First-principles data

According to r²SCAN+rVV10, the (331) surface plane of Ca2 Pd1 Ru1 (Fm-3m) (another cut) has a surface energy of 1.3 J/m².

At the r²SCAN+D4 level, Br2 Mo1 O2 (Cc) shows a volume of 23 Å³ per atom.

At the GFN1-xTB (tight binding) level, C1 Ge2 Si1 (P-4m2) (+3% biaxial strain in the (001) plane) shows a volume of 19 Å³ per atom.

According to vdW-DF-cx, an isolated sheet of As1 Cl1 Fe2 (remark: doubtful) has a work function of 5.3 eV.